Computed values

r2SCAN+rVV10 gives monoclinic C14H16CdCl4N2 (space group P21/c) an electron effective mass m* (in-plane) of 3.4 mₑ, an n-type DOS effective mass of 4.0 mₑ, an effective density of states for electrons at room temperature of 2e+20 per cm³, an energy difference between the first and second conduction bands of 0.16 eV, a m_dh* of 21 mₑ and an effective valence band density of states (300 K) of 2.4e+21 per cm³.
r2SCAN+rVV10 gives In2S5 (space group C2/c) an electron effective mass m* (in-plane) of 0.39 mₑ, an n-type DOS effective mass of 0.39 mₑ, an effective density of states for electrons at room temperature of 6e+18 per cm³, an energy difference between the first and second conduction bands of 0.00 eV, a hole effective mass of 2.5 mₑ and an in-plane hole mass of 2.0 mₑ.
r2SCAN+rVV10 gives Pb2CdS3 (space group Imm2) an electron effective mass m* (in-plane) of 0.33 mₑ, an n-type DOS effective mass of 0.24 mₑ, an effective density of states for electrons at room temperature of 3e+18 per cm³, an energy difference between the first and second conduction bands of 3.70 eV, a hole effective mass of 0.44 mₑ and an in-plane hole mass of 0.35 mₑ.
r2SCAN+rVV10 predicts that monoclinic As2Se3 (space group P21/c) has an electron effective mass m* (in-plane) of 1.2 mₑ, an n-type DOS effective mass of 2.8 mₑ, an effective density of states for electrons at room temperature of 1.2e+20 per cm³, an energy difference between the first and second conduction bands of 0.00 eV, a hole effective mass of 0.79 mₑ and an in-plane hole mass of 0.66 mₑ.
r2SCAN+rVV10 predicts that Ge3SCl4 (space group Cc) has an electron effective mass m* (in-plane) of 1.6 mₑ, an n-type DOS effective mass of 2.6 mₑ, an effective density of states for electrons at room temperature of 1.1e+20 per cm³, an energy difference between the first and second conduction bands of 0.16 eV, a hole effective mass of 4.7 mₑ and an in-plane hole mass of 4.8 mₑ.
r2SCAN+rVV10 predicts that orthorhombic Cu3 N2 O14 Pb2 Se2 (space group Cmc21) has an electron effective mass m* (in-plane) of 1.6 mₑ, an n-type DOS effective mass of 2.5 mₑ, an effective density of states for electrons at room temperature of 9.7e+19 per cm³, a ΔE to next CB (same spin) of 0.00 eV, an energy distance to the bottom of the conduction band of opposite spin of 1.56 eV and a hole effective mass of 13 mₑ.